Calculated properties

1. LiCaYBr6 (space group P-31c), Na on Ca's site: r²SCAN+rVV10 with HSE06 band edges (remark: further charges may be stable) number of singly occupied orbitals in the 0 charge state 1, number of singly occupied orbitals in the -1 charge state 0.00
2. CaAs$_{2}$O$_{6}$ (space group P-31m), arsenic vacancy ($\mathrm{V_{As}}$): r²SCAN with HSE06 band edges number of singly occupied orbitals in the 0 charge state 1, number of singly occupied orbitals in the -1 charge state 0.00, number of singly occupied orbitals in the -2 charge state 1, number of singly occupied orbitals in the -3 charge state 0.00, number of singly occupied orbitals in the -4 charge state 1
3. zinc-blende AlAs (space group F-43m), V on Al's site: r²SCAN with HSE06 band edges number of singly occupied orbitals in the +1 charge state 1, number of singly occupied orbitals in the 0 charge state 2, number of singly occupied orbitals in the -1 charge state 3
4. Sr$_{4}$BiI$_{5}$ (space group C2/m), substitutional oxygen on the bismuth site ($\mathrm{O_{Bi}}$): r²SCAN+rVV10 with HSE06 band edges number of singly occupied orbitals in the +1 charge state 0.00, number of singly occupied orbitals in the 0 charge state 1, number of singly occupied orbitals in the -1 charge state 0.00